First-principles data

| Formula | Space group | Method | Result |
|---|---|---|---|
| Cs2Au2ZrTe4 | C222 | r2SCAN+rVV10 | shortest Zr–Te distance 2.77 Å; shortest Au–Te distance 2.78 Å; shortest Cs–Te distance 3.88 Å |
| MgTiNb | P4/nmm | DFT (r2SCAN) | shortest Ti–Nb distance 2.79 Å; shortest Mg–Ti distance 3.06 Å |